DFT results

When SiAs2 (C2/m) is calculated with r²SCAN+rVV10, the energy above hull is 87 meV/atom, the cohesive energy is 3.66 eV/atom and the density is 4.15 g/cm³. As measured, SiAs2 (Pbam) has a density of 4.3 g/cm³. When Cs2OsO2Cl4 (I4/mmm) is calculated with r²SCAN+rVV10, the energy above hull is 3 meV/atom, the cohesive energy is 3.92 eV/atom, the density is 4.24 g/cm³ and the formation energy with spin-orbit coupling is -1.582 eV/atom. We ran DFT (r2SCAN) on lithium metagermanate (Li2GeO3) (C2/m) and found that its energy above hull is 0.0 meV/atom, its cohesive energy is 4.73 eV/atom and its density is 4.45 g/cm³. Experimentally, Li2GeO3 (Cmc21) has a density of 3.5 g/cm³ (single crystal, 293 K, ultrasonic velocity). We ran r²SCAN+U on BaSrNi4V4O16 (I-4c2) and found that its energy above hull is 0.0 meV/atom and its density is 4.87 g/cm³. When magnesium potassium phosphate (KMgPO4) (P21/c) is calculated with DFT (r2SCAN), the energy above hull is 0.0 meV/atom, the cohesive energy is 5.19 eV/atom and the density is 2.55 g/cm³. We ran r²SCAN+rVV10 on Tl4HoTm3S8 (thallium holmium thulium sulfide) (R-3m) (remark: 4f levels left out) and found that its energy above hull is 0.0 meV/atom, its density is 7.24 g/cm³ and its formation energy with spin-orbit coupling is -1.706 eV/atom. We ran r²SCAN+rVV10 on Rb(NH3)2Br (C2/c) and found that its energy above hull is 16 meV/atom, its cohesive energy is 3.26 eV/atom and its density is 2.51 g/cm³. We ran DFT (r2SCAN) on Ba3Ga4Al4 intermetallic (Immm) and found that its energy above hull is 38 meV/atom, its cohesive energy is 3.30 eV/atom and its density is 4.58 g/cm³.